Simulation summary

Task: estimate the DFT-r2SCAN result for the (110) surface plane of MgGa2V3O8 (#12) (terminated by V over Ga, from the bulk band edges).
Answer: VBM depth below vacuum 4.34 eV

Q: What does HSE06, on the structure from r2SCAN+rVV10, of the electrons alone, at long wavelengths give for scandium antimonide (#216)?
A: The Δn (HSE06) is 0.000 and the refractive index n (HSE06) is 2.780.